orthorhombic BaSi₆ON₈ (Imm2), point defect N_O | r²SCAN with HSE06 band edges | acceptor ionization energy (0/−) 1.60 eV | E_CBM - E(0/−) 4.02 eV
monazite-type SrSeO₄, point defect Na_Sr | r²SCAN with HSE06 band edges | acceptor ionization energy (0/−) 1.59 eV | E_CBM - E(0/−) 4.37 eV
Zn2P2S6 (C2/m), interstitial H | r²SCAN+rVV10 with HSE06 band edges | E(+/−) - E_VBM 1.66 eV | E_CBM - E(+/−) 1.52 eV
monoclinic Sr₂Bi₂O₂S₃ (C2/m), point defect Li_Sr | hybrid DFT (HSE06) | acceptor ionization energy (0/−) 0.00 eV | E_CBM - E(0/−) 2.08 eV
antifluorite K₂PtCl₆, point defect V_Cl | r²SCAN+rVV10 with HSE06 band edges | E(+/0) - E_VBM 1.16 eV | donor ionization energy (+/0) 1.91 eV | acceptor ionization energy (0/−) 2.84 eV | E_CBM - E(0/−) 0.23 eV
orthorhombic AuAlSe₂ (Ibam), point defect Si_Al | hybrid DFT (HSE06) (remark: further charges may be stable) | E(+/−) - E_VBM 1.34 eV | E_CBM - E(+/−) 0.70 eV
orthorhombic KCu₂NbSe₄ (Ama2), point defect Mg_Cu, 4a (0, 0, 0.26) | r²SCAN+rVV10 with HSE06 band edges | E(+/0) - E_VBM 1.41 eV | donor ionization energy (+/0) 0.80 eV
hexagonal La₂O₃ (P-3m1), N_O-Y_La associate | hybrid DFT (HSE06) (remark: the host may rearrange around N_O–Y_La(+5); N_O–Y_La(+5) may not be converged; the host may rearrange around N_O–Y_La(+4)) | E(5+/4+) - E_VBM 1.26 eV | E_CBM - E(5+/4+) 4.04 eV
orthorhombic KNb₃O₈ (Cmcm), point defect Cl_O, crystallographic site 8f, atomic coordinates (0, 0.43, 0.56) | hybrid DFT (HSE06) (remark: further charges may be stable) | E(+/0) - E_VBM 3.67 eV | donor ionization energy (+/0) 0.45 eV
monoclinic HfO₂ (P2₁/c), F_O-Nᵢ associate | PBE0 (remark: F_O–N_i(-2) can rearrange into a lower defect; F_O–N_i can rearrange into a lower defect; at or just beyond a band edge in HSE06) | E(2−/4−) - E_VBM 6.18 eV | E_CBM - E(2−/4−) 0.27 eV
monoclinic Hg₂P₂Se₆ (C2/c), point defect N_Se, crystallographic site 8f, atomic coordinates (0.13, 0.2, 0.61) | r²SCAN+rVV10 with HSE06 band edges (remark: further charges may be stable) | acceptor ionization energy (0/−) 0.42 eV | E_CBM - E(0/−) 1.47 eV
orthorhombic Zn₂AlO₂N (Cmc2₁), point defect C_O | r²SCAN with HSE06 band edges (remark: further charges may be stable) | E(−/2−) - E_VBM 3.20 eV